Calculated properties

compound, space group, case, theory, remark, net spin moment [Bohr magnetons per atom], lab value
Cs2HfWB2O9, #19, -, r²SCAN, -, 0.0, -
Nb2MoB2C2, R-3m, -, rev-vdW-DF2, -, 0.0, -
Sc2HfRh, #123, -, r²SCAN, -, 0.0, -
Mg2C, Fm-3m, -, r²SCAN, -, 0.0, -
Li2CePuF8, #82, -, r²SCAN+U, -, 0.5, -
KEuGeS4, P21, -, HSE06+D3, -, 0.9, -
FeTa4Te4, #55, -, r²SCAN+rVV10, -, 0.0, -
Au2SbSe3, #12, -, r²SCAN+rVV10, -, 0.0, -
Tl2AgF8, C2/m, -, r²SCAN, -, 0.0, -
CrNiSi, #62, ↑↑↓↓ spin order, r²SCAN, -, 0.0, -
C8H16Cl6O5Re2, #2, -, r²SCAN+rVV10, -, 0.0, -
haydeeite (Cu3Mg(OH)6Cl2), -, -, r²SCAN+U+rVV10, -, 0.2, -
GaAl2V3O12, C2, -, HSE06, -, 0.0, -
Ca2ZnN2, I4/mmm, -, r²SCAN, -, 0.0, -
HfAs2, #62, -, r²SCAN, -, 0.0, -
CsAgCoCl4, #11, -, r²SCAN+U+rVV10, -, 0.0, -
Sc7ZrNb2N10, R-3m, -, r²SCAN, -, 0.0, -
Th2IrBr2, #166, -, rev-vdW-DF2, -, 0.0, -
Sc2VPt9, #123, -, r²SCAN, -, 0.1, -
ZnInAsS, #160, -, r²SCAN+rVV10, -, 0.0, -
LaMnSbO6, P312, "+2% biaxial strain in the (0001) plane, other dimensions held", PBEsol+U, -, 0.3, -
Y3AgAl, #63, -, r²SCAN, -, 0.0, -
Ti2FeRh5B2, #127, -, r²SCAN, -, 0.4, "saturation moment per atom 0.23 μB (5 K, at 7 T)"
TiBO3, #15, -, r²SCAN+U, the magnetic order is undecided, 0.2, -